Computed values

According to r2SCAN+rVV10, C12H8AgN2O4 (P21/c) has an electron mass (along c) of 15 m_e and an electron mass (along b) of 42 m_e.
At the HSE06 level, SrSn2S3 (I4/mmm) shows a reflectance at 589 nm of 42.95 %, a refractive index at 589 nm of 4.611, an extinction coefficient at 589 nm of 0.918, a refractive index at 193 nm of 1.521 and an extinction coefficient at 193 nm of 1.605.
According to GW (G0W0 from r2SCAN), CoRh2O4 (Fd-3m) has a calculated least direct gap of 1.87 eV, a calculated band gap with spin-orbit coupling of 1.83 eV, a quasiparticle weight at valence top of 0.68 and a quasiparticle weight at conduction bottom of 0.72.
At the HSE06 level, the (100) facet of AgFeV2O7 (P-1) (O termination above O and AgFe, from the bulk band edges) shows a surface electron affinity of 4.99 eV.
At the r²SCAN level, the (10-10) facet of CaAuP (P63/mmc) (AuP termination above 2 Ca) shows an outer atoms move out from slab middle (Au) of -0.67 Å and an outer atoms move out from slab middle (P) of -0.04 Å.
At the r²SCAN level, Sr2Ir2Sn (C2/c) shows a states at Fermi level with spin-orbit coupling of 0.19 per eV per atom.
At the r²SCAN level, TaNbB (Cmcm) shows an interband ε2 (0.5 eV) of 29, an interband ε2 (0.75 eV) of 18, an interband ε2 (1 eV) of 18, an interband ε2 (1.25 eV) of 20, an interband ε2 (1.5 eV) of 22 and an interband ε2 (2 eV) of 19.
At the r²SCAN level, MgNiPdZn (I-4m2) shows a mean Bader charge (Mg) of 1.59 e, a mean Bader charge (Ni) of -0.55 e, a mean Bader charge (Pd) of -1.14 e and a mean Bader charge (Zn) of 0.10 e.
According to HSE06 + SOC, holes in the valence band of SrCaSn (Pnma) has a Seebeck coefficient at 600 K (doping 1e+18 per cm³) of 533 μV/K, a Seebeck coefficient at 600 K (doping 1e+19 per cm³) of 353 μV/K, a Seebeck coefficient at 600 K (doping 1e+20 per cm³) of 172 μV/K and a Seebeck coefficient at 600 K (doping 1e+21 per cm³) of 53 μV/K.
At the r2SCAN with HSE06 band edges level, a vacancy on the S sublattice (VS) in Dy2ZnS4 (Pnma) (site 8d at 0.17 0.52 0.25) (remark: further charges may be stable; 4f levels left out) shows a transition level above valence band (+2/0) of 1.99 eV and a transition level below conduction band (+2/0) of 1.33 eV.
According to HSE06, Ir2FeSi (P4/mmm) has a calculated band gap of 0.00 eV.
According to PBEsol, substitutional In on the Mg site (InMg) (next to 8 Mg and 4 Sc) in Mg5Sc4 (I4/mmm) (5% In) has a density of states within about 0.4 eV of the Fermi level of 0.992 states/eV per atom.
At the r2SCAN+rVV10 level, Rb2Ce2PuS6 (C2/m) shows a states at the Fermi level per eV per atom of its element (Ce 5d) of 0.009, a states at the Fermi level per eV per atom of its element (Ce 4f) of 5.12, a states at the Fermi level per eV per atom of its element (Pu 6d) of 0.011, a states at the Fermi level per eV per atom of its element (Pu 5f) of 2.64 and a states at the Fermi level per eV per atom of its element (S 3p) of 0.011.
According to r²SCAN, Ba3Mg7Sn4 (C2/m) has an elastic constant (C46) of -6.0 GPa.
At the HSE06 level, KLaMo2O8 (P-3m1) shows a calculated band gap of 5.64 eV.
According to r²SCAN, CaY2 (I4/mmm) has a shear modulus of 15.0 GPa, a Young's modulus of 38.4 GPa, a Poisson ratio of 0.28, a density of 3.33 g/cm³, a hydrostatic bulk modulus of 29.4 GPa and a universal anisotropy index of 2.4.
At the HSE06 level, Mg3ZnSe4 (Pmn21) shows a calculated band gap of 3.39 eV.
According to HSE06 + SOC, n-type conduction in Ag4HgGe2S7 (Cc) has a Seebeck coefficient at 300 K (doping 1e+18 per cm³) of -285 μV/K, a Seebeck coefficient at 300 K (doping 1e+19 per cm³) of -116 μV/K and a Seebeck coefficient at 300 K (doping 1e+20 per cm³) of -31 μV/K.
At the r2SCAN+rVV10 level, C12H8Br2CoN4 (Pnnm) shows an energy above hull of 291 meV/atom, a cohesive energy of 5.10 eV/atom and a density of 2.01 g/cm³.
At the r2SCAN+rVV10 level, C13H13NO3 (P21) shows an energy above hull of 236 meV/atom, a cohesive energy of 4.98 eV/atom and a density of 1.44 g/cm³.
At the r²SCAN level, Hf3Co2IrGa3 (P-62m) shows a sizes of spin moments (with spin-orbit coupling, Co) of 0.95 μB, a sizes of spin moments (with spin-orbit coupling, Ir) of 0.19 μB and a net spin moment (with spin-orbit coupling) of 0.31 μB per formula unit.
According to r2SCAN+rVV10, 2H-TaSe2 (P63/mmc) has an electron effective mass of 1.30 m_e.
At the r2SCAN+U level, Sr3Mn2O6 (I4/mmm) shows a shear modulus of 78.8 GPa, a Young's modulus of 196 GPa, a Poisson ratio of 0.24, a density of 5.26 g/cm³, a hydrostatic bulk modulus of 126 GPa and a universal anisotropy index of 0.19.
According to r2SCAN+rVV10 shifted to the HSE06 gap, BiAuS2 (Pm) has a calculated onset above band gap of 0.16 eV, an onset of direct absorption at 10 per μm of 2.04 eV, a direct absorption at 589 nm of 14 per μm and an efficiency of an ideal solar cell 0.5 μm thick by direct absorption of 27.3 %.